Computed values

With r2SCAN, we obtain for Sc₃MgHf [P2₁/m, #11] an ω_p of 1.59 eV, a Fermi velocity v_F (rms) of 1.53 ×10⁵ m/s, a ρ·λ of 32.2 ×10⁻¹⁶ Ω m², a lowest free-carrier plasma energy of 0.81 eV, a Drude plasma energy (maximum over directions) of 2.35 eV and a best-axis ρλ of 15.5 ×10⁻¹⁶ Ω m².
With r2SCAN, we obtain for La₆Ag₂CN [P2₁/c, #14] an avg. Bader charge (La) of 1.27 e, an avg. Bader charge (Ag) of -1.88 e, an avg. Bader charge (C) of -2.04 e and an avg. Bader charge (N) of -1.84 e.